{"formula": "GaV₂O₅", "sg": "C2/c", "case": "at T = 300 K", "xc": "r2SCAN+U", "κ_lat [W/m·K]": 3.5, "isotopically pure lattice thermal conductivity [W/m·K]": 3.5, "phonon thermal conductivity κ_ph in grains of size 100 nm [W/m·K]": 3.1, "lattice thermal diffusivity α_L [mm²/s]": 1.3, "C_V per unit volume [MJ/(m³ K)]": 2.60, "heat-capacity-weighted phonon–phonon linewidth in per cent of frequency": 3.9}
{"formula": "Sc₃Ru", "sg": "Cmcm", "xc": "r2SCAN", "mean Bader atomic volume of scandium [Å^3]": 15.8, "mean Bader atomic volume of ruthenium [Å^3]": 36.7}